Simulation summary

Co₃Ni₃Ru₂ [Pmmm] | DFT-PBEsol | density of states within about 0.2 eV of the Fermi level 1.492 states/eV per atom | spin polarisation near the Fermi level -6.28 % | largest spin moment on one atom 1.065 μB
RhPt₃ [P4/mmm] | DFT-r2SCAN | plasma frequency 7.34 eV | rms Fermi velocity 5.08 ×10⁵ m/s | resistivity times mean free path 5.40 ×10⁻¹⁶ Ω m² | lowest plasma frequency 6.75 eV | highest plasma frequency 7.61 eV | resistivity times mean free path along best axis 4.99 ×10⁻¹⁶ Ω m²
K₂CrBr₄ [P4/mmm] | r2SCAN+U+rVV10 | energy above hull 29 meV/atom | density 3.19 g/cm³
Ag2Zn5 [R-3m] | DFT-r2SCAN | nearest neighbours (Ag–Zn) 2.60 Å | nearest neighbours (Zn–Zn) 2.65 Å
C14H12CdO7 [Ima2] | r2SCAN+rVV10 | electron mass (along b) 5.7 m_e | electron mass (along c) 9.2 m_e | electron mass (along a) 9.7 m_e
RhSi/SiGe (110) Schottky contact | DFT-r2SCAN | interface energy 1.27 J/m²
LaZn3As3 [P63/mmc] | DFT-r2SCAN | electrons per atom (filled shells, La 5d) 2.0 | electrons per atom (filled shells, La 4f) 0.2 | band centre from the valence band top (filled shells, La 4f) -1.90 eV | electrons per atom (filled shells, Zn 3d) 10 | band centre from the valence band top (filled shells, Zn 3d) -7.39 eV | electrons per atom (filled shells, As 4s) 1.7
La₃BiN [P6₃/mmc] | r2SCAN+rVV10 | magnetic moment 0.1 μB per atom
Ba₂Pt₄CuAs₃ [P4̄m2] | DFT-r2SCAN | unscreened plasma energy of free electrons 3.96 eV | least unscreened plasma energy over polarisations 3.11 eV | lowest plasmon 12.68 eV | sunlight absorbed by an opaque piece 50 % | daylight through a 10 nm film 33 % | width of hyperbolic range 0.00 eV
In [Fddd] | DFT-r2SCAN | bulk modulus 42 GPa; vs expt.: In (tetragonal, I4/mmm): bulk modulus = 41.1 GPa (298 K)
6R-CaSi₂, n-type carriers | HSE06 + spin-orbit coupling | Seebeck coefficient at 900 K (doping 1e+18 per cm³) -28 μV/K | Seebeck coefficient at 900 K (doping 1e+19 per cm³) -28 μV/K | Seebeck coefficient at 900 K (doping 1e+20 per cm³) -28 μV/K | Seebeck coefficient at 900 K (doping 1e+21 per cm³) -24 μV/K
CaAg₂Au₄Ga [R3̄m] | DFT-r2SCAN | width of hyperbolic range 0.00 eV | mean interband ε2 from 800 to 2500 nm 48
EuPdGe₃ [I4mm] | MACE-MPA-0 (machine-learned potential) | volume 21 Å³ per atom
PdSnTe₄ [P2/m] | r2SCAN+rVV10 | resistivity times mean free path along worst axis 21.7 ×10⁻¹⁶ Ω m²
Ca₂Ir₄GeAs₃ [P4̄m2] | DFT-r2SCAN | interband ε2 (0.5 eV) 48 | interband ε2 (0.75 eV) 38 | interband ε2 (1 eV) 42 | interband ε2 (1.25 eV) 31 | interband ε2 (1.5 eV) 23 | interband ε2 (2 eV) 15
TiVO₃ [R3c] | r2SCAN+U | magnetic moment 0.0 μB per atom
TaRuS₄ [Pmn2₁] | r2SCAN+rVV10 | electrons per atom (filled shells, Ru 4d) 6.7 | band centre from the Fermi level (filled shells, Ru 4d) -2.96 eV | electrons per atom (filled shells, Ta 5d) 3.7 | electrons per atom (filled shells, S 3p) 4.4 | band centre from the Fermi level (filled shells, S 3p) -3.29 eV
YCrTiO₅ [Pbam] | r2SCAN+U | vibrational free energy (50 K) 72 meV/atom | vibrational free energy (100 K) 71 meV/atom | vibrational free energy (200 K) 64 meV/atom | vibrational free energy (298 K) 51 meV/atom | vibrational free energy (600 K) -27 meV/atom | vibrational free energy (1000 K) -184 meV/atom
Sc₄PbC₂Bi [P6̄m2] | DFT-r2SCAN | reflectance (450 nm) 45 % | reflectance (550 nm) 53 % | reflectance (633 nm) 54 % | reflectance (650 nm) 53 %
Cu2As2O7 [C2/c] | DFT-r2SCAN | mean on site force constant (Cu) 200 N/m | mean on site force constant (As) 743 N/m | mean on site force constant (O) 274 N/m
CaLa₂HfO₆ [R3] | DFT-r2SCAN | elastic constant (C15) 6.5 GPa
YAgGa₂Al [I4̄m2] | DFT-r2SCAN | electrons per atom (filled shells, Ga 4p) 2.5 | band centre from the Fermi level (filled shells, Ga 4p) -3.28 eV | electrons per atom (filled shells, Al 3p) 2.2 | band centre from the Fermi level (filled shells, Al 3p) -3.95 eV
NaFe₃Al₆Si₆O₂₁(BO₃)₃F [R3m] | r2SCAN+U | shear modulus 84.2 GPa | Young's modulus 208 GPa | Poisson ratio 0.24 | density 3.34 g/cm³ | hydrostatic bulk modulus 122 GPa | universal anisotropy index 0.57; vs expt.: density = 3.31 g/cm³ (buergerite)
Ni3Pd11Sb2 [C2/m], double counting: fixed, bands: r2scan, kelvin: 600 | r2SCAN+DMFT at 600 K with a fixed double counting, paramagnetic | paramagnet's gap by DMFT 0.0 eV
Au8Zn3 [C2/m] | DFT-r2SCAN | formation energy -0.1 eV per atom
Zr₃GeN [Cmcm] | DFT-r2SCAN | shear modulus 98 GPa | Young's modulus 245 GPa
AgNb₃O₈ [Ibam], Ag-on-Nb antisite defect (Ag_Nb), on the 8j site with fractional coordinates 0.24, 0.23, 0 | DFT-HSE06 (remark: further charges may be stable) | transition level above valence band (+1/0) 0.10 eV | transition level below conduction band (+1/0) 2.94 eV | transition level above valence band (0/-2) 0.64 eV | transition level below conduction band (0/-2) 2.40 eV | transition level above valence band (-2/-3) 1.25 eV | transition level below conduction band (-2/-3) 1.79 eV
CrTiWO₆ [P4₂nm], (110) slab, terminated by 3 O over Cr₂Ti₂W₂O₆ | r2SCAN+U | computed gap at face 0.31 eV
MoSi [Pnma] | DFT-r2SCAN | field gradient Vzz (Mo) -4.43 ×10²¹ V/m² | field gradient's asymmetry (Mo) 0.15 | quadrupole coupling size (Mo) 2.36 MHz | highest NQR line (Mo) 0.704 MHz | field gradient Vzz (Si) -2.36 ×10²¹ V/m² | field gradient's asymmetry (Si) 0.50
SmB₂C₂ [P4/mbm] | DFT-r2SCAN | interband ε2 (0.5 eV) 14 | interband ε2 (0.75 eV) 13 | interband ε2 (1 eV) 4.4 | interband ε2 (1.25 eV) 2.1 | interband ε2 (1.5 eV) 1.4 | interband ε2 (2 eV) 4.8
TiW₈ [I4/mmm] | r2SCAN+rVV10 | density of states within about 0.2 eV of the Fermi level 0.323 states/eV per atom
Hf₃BN₂ [Immm], biaxial ε_∥ = -2.25%, (001) plane | DFT-HSE06 | lowest optical phonon at the zone centre (negative if imaginary) 131.6 cm⁻¹